Compound	Space group	Case	Functional	Calculated min. direct gap [eV]
GaAl2P3	Imm2	(001) biaxial strain, ε = +1%	PBEsol+D3(BJ)	1.795